Crystal & Symmetry & Case & Method & Average κ$_L$ (r2SCAN, 300 K) [W m⁻¹ K⁻¹] & Lowest directional κ$_L$ at 300 K (r2SCAN, phonon BTE) [W m⁻¹ K⁻¹] & max/min LTC anisotropy at 300 K (DFT-r2SCAN + BTE) & Average frequency-normalised phonon linewidth at 300 K (Boltzmann transport, r2SCAN) [%] & Relative coherence contribution to the lattice thermal conductivity at 300 K (BTE, r2SCAN) [%] \\
\hline
BaGeTeO$_6$ & P312 & temperature: 300 & Boltzmann equation in r2SCAN & 8.27 & 4.56 & 2.22 & 1.11 & 2.18 \\